Task: estimate the r2SCAN+D3(BJ) result for CaSn$_{2}$Se$_{3}$ (Immm) (shear strain of +1.5% between the [001] and [010] directions) (remark: doubtful: the cell may not be fully relaxed).
Answer: direction-averaged optical dielectric constant 15.81

Q: What does DFT (r2SCAN) give for Y2Au2SO3 (Pm)?
A: The direction-averaged optical dielectric constant is 5.433 and the n$_{avg}$ (long-wavelength limit, mean over directions) is 2.331.

Task: estimate the DFT (r2SCAN) result for Sc$_{2}$Se$_{2}$Te (Immm).
Answer: direction-averaged optical dielectric constant 9.543 and n$_{avg}$ (long-wavelength limit, mean over directions) 3.089

Task: estimate the DFT (PBEsol) result for Ca2RuH6 (Fm-3m).
Answer: direction-averaged optical dielectric constant 4.837, n$_{avg}$ (long-wavelength limit, mean over directions) 2.199 and birefringence (n$_{e}$ − n$_{o}$) 0.000